Calculated properties

crystal, space group, case, theory, remark, result
Cs3Ce3MnS8, "R-3m, rhombohedral", -, r2SCAN+rVV10, -, mean Bader basin volume (Cs) 36.9 Å³; mean Bader basin volume (Ce) 19.1 Å³; mean Bader basin volume (Mn) 12.8 Å³; mean Bader basin volume (S) 32.7 Å³
Al3Te3I, "Pnma, orthorhombic", at 300 K, r2SCAN+rVV10, -, median free path (heat carriers) 22 nm; median speed (heat carriers) 1.3 km/s; median lifetime (heat carriers) 15 ps
antimony thiophosphate, "P-1, triclinic", "Sb_{S}, site 2i at 0.2 0.87 0.75, in the growth that favours it most", r2SCAN+rVV10 with HSE06 band edges, -, formation energy with Fermi level at valence band top (charge +1) 0.21 eV; formation energy with Fermi level at valence band top (charge 0) 1.34 eV; formation energy with Fermi level at valence band top (charge -1) 2.60 eV
BaCuV2O7, "Pnma, orthorhombic", at 300 K, r2SCAN meta-GGA, -, lattice thermal conductivity 2.7 W/(m K); isotopically pure lattice thermal conductivity 2.7 W/(m K); lattice thermal conductivity in 100 nm grains 2.2 W/(m K); lattice thermal diffusivity 1.2 mm²/s; isochoric heat capacity 2.22 MJ/(m³ K); heat capacity weighted anharmonic linewidth percent of frequency 2.6
BaGeF, "R-3m, rhombohedral", -, r2SCAN meta-GGA, -, states at the Fermi level per eV per atom of its element (Ba 5d) 0.025; states at the Fermi level per eV per atom of its element (Ge 4s) 0.003; states at the Fermi level per eV per atom of its element (Ge 4p) 0.046; states at the Fermi level per eV per atom of its element (F 2p) 0.002
"amorphous Ge–As–Se (20 at.% Ge, 45 at.% As and 35 at.% Se)", -, -, r2SCAN with HSE06's shift, "a learned potential made the glass; this method failed a lab check: Tauc gap, between like materials", computed Tauc gap 1.11 eV
InAlP2, "I-42d, tetragonal", "temperature: 300, bands: hse06, carriers: holes, doping: 19", r2SCAN's bands fitted to HSE06's (with spin-orbit coupling), -, "band gap of the bands used, in HSE06 with spin-orbit coupling 2.32 eV"
orthorhombic Rb2Se3(010) on a tetragonal Ba4As2O(001) substrate, -, -, r2SCAN+rVV10, -, work of separation 0.53 J/m²; shortest distance across 2.45 Å; interface dipole -0.82 eV
Y4TiO4Se4, "C2/m, monoclinic", -, r2SCAN meta-GGA, -, electron density of states mass 1.4 m_e; effective density of conduction states at 300 K 4.2e+19 per cm³; distance to the next conduction band 1.17 eV; hole mass 0.70 m_e; hole density of states mass 1.8 m_e; effective density of valence states at 300 K 5.9e+19 per cm³
Li4NiPtO6, C2, -, r2SCAN+U, -, volume 8.6 Å³ per atom
amorphous AlO (atomic ratio Al:O = 40:60), -, Pb_{Al}, HSE06 hybrid DFT, this method missed its lab check; a learned potential made the glass, standard deviation over sites of the vertical level above valence band (charge +1 to 0) 0.40 eV; standard deviation over sites of the vertical level above valence band (charge 0 to +1) 0.62 eV; standard deviation over sites of the vertical level above valence band (charge 0 to -1) 0.62 eV; standard deviation over sites of the vertical level above valence band (charge -1 to 0) 0.49 eV
α-arsenic tritelluride, -, "V_{Te}, site 4i at 0.47 0 0.71, in the growth that favours it most", r2SCAN+rVV10 with HSE06 band edges, further charges may be stable, formation energy with Fermi level at valence band top (charge +2) 0.48 eV; formation energy with Fermi level at valence band top (charge 0) 1.39 eV